Computed values

- D88 Zr5Si3: PBE0 Θ_D 496 K [observed: Debye temperature 434 K (calorimetric, low-temperature specific heat)]
- rutile SnO2 (P42/mnm): HSEsol Θ_D 559 K [observed: Debye temperature 570 K]